First-principles data

According to r2SCAN with HSE06 band edges, Hf5Si3/Si(100), with interfacial Ca (remark: this method failed its lab check) has a φBn of 0.24 eV and a φBp of 0.88 eV.

According to r2SCAN+U, BaBi3Fe3TiO12 (R3) has a total magnetic moment per atom of 0.00 μB per atom.